Simulation summary

- TiRuO4 (P-421m): r²SCAN+U unit cell volume (Z = 2) 126.6 Å³
- Sn2ZrTe2Se4 (Cm): r²SCAN+D3(BJ) unit cell volume 515.7 Å³, number of atoms in the cell 18
- Ga4P3As (Cm): DFT (PBE) unit cell volume (16 atoms) 347.1 Å³
- YScCoRuGa2 (Pmc21): DFT (r2SCAN) unit cell volume (Z = 2) 211.8 Å³
- B5N2PAs2 (Cm): HISS+SOC unit cell volume 194.7 Å³, number of atoms in the cell 20
- sodium borohydride (NaBH4) (P6_3mc): DFT (PBE) unit cell volume 114.4 Å³, number of formula units Z 2
- Mg6Se5S (P-62m): PET-OMAD-S (machine-learned potential) unit cell volume 238.1 Å³, number of formula units Z 1
- SrZn2N2 (P-3m1): DFT (PBEsol) unit cell volume (Z = 1) 65.80 Å³, volume per atom 13.16 Å³
- Be2MgN2 (P-3m1): DFT (r2SCAN) unit cell volume (Z = 1) 37.85 Å³, volume per atom 7.570 Å³
- AlSc2N3 (Immm): DFT (PBE) unit cell volume (12 atoms) 126.8 Å³
- Pb2BaAs2 (P-3m1): r²SCAN+rVV10 unit cell volume 163.1 Å³, number of formula units Z 1
- Sn3GeO8 (Pmmm): revPBE+D3 unit cell volume 145.8 Å³, number of formula units Z 1
- lead dioxide (PbO2) (Pnnm): DFT-LDA unit cell volume 82.37 Å³, number of atoms in the cell 6
- Co8YLa3P8 (P4/mmm): DFT (r2SCAN) unit cell volume 307.8 Å³, number of atoms in the cell 20
- Ru5BaP3 (Cmcm): DFT (PBE) unit cell volume (36 atoms) 592.2 Å³
- TiMoSi (Ima2): DFT (PBEsol) unit cell volume 174.6 Å³, number of formula units Z 4
- GaIn3SbAs3 (Pm): HISS+SOC unit cell volume (8 atoms) 234.6 Å³
- Y4C (P-3m1): DFT (r2SCAN) unit cell volume (Z = 1) 138.8 Å³
- strontium lanthanum aluminate (SrLaAlO4) (I4mm): DFT (r2SCAN) unit cell volume 177.5 Å³, number of atoms in the cell 14
- WSrBa2O6 (C2/m): hybrid DFT (HSE06) unit cell volume 315.3 Å³, number of atoms in the cell 20
- PbCa2Cl6 (P-31m): PBEsol+D3(BJ) unit cell volume (9 atoms) 239.6 Å³
- Ga4SbAs3 (P3m1): DFT-LDA unit cell volume 188.7 Å³, number of atoms in the cell 8
- BaAt2 (P-3m1): rev-vdW-DF2 unit cell volume (3 atoms) 161.9 Å³
- NiFe3 (Immm): SOGGA unit cell volume 87.83 Å³, number of atoms in the cell 8